{"formula": "ZrIrBi", "sg": "F-43m", "case": "evaluated at temperature T = 600 K", "xc": "DFT (r2SCAN)", "median phonon MFP for thermal transport [nm]": 34, "median speed of heat-carrying phonons [km s⁻¹]": 2.2, "median τph (heat carriers) [ps]": 13}
{"formula": "ReAlGe", "sg": "I4mm", "case": "evaluated at temperature T = 600 K", "xc": "DFT (r2SCAN)", "median phonon MFP for thermal transport [nm]": 26, "median speed of heat-carrying phonons [km s⁻¹]": 3.0, "median τph (heat carriers) [ps]": 8.6}
{"formula": "orthorhombic perovskite lanthanum gallium oxide", "case": "evaluated at temperature T = 600 K", "xc": "DFT (r2SCAN)", "median phonon MFP for thermal transport [nm]": 8.6, "median speed of heat-carrying phonons [km s⁻¹]": 2.9, "median τph (heat carriers) [ps]": 2.9}
{"formula": "Zr2FePdBi2", "sg": "I-42d", "case": "evaluated at temperature T = 300 K", "xc": "DFT (r2SCAN)", "median phonon MFP for thermal transport [nm]": 63, "median speed of heat-carrying phonons [km s⁻¹]": 2.2, "median τph (heat carriers) [ps]": 23}